Compound  Symmetry  Method  Volume [Å³/atom]
Cd3Nb2O8  C2/m  DFT (r2SCAN)  14.3
MgPd6Pt2  P42/mnm  DFT (r2SCAN)  15.0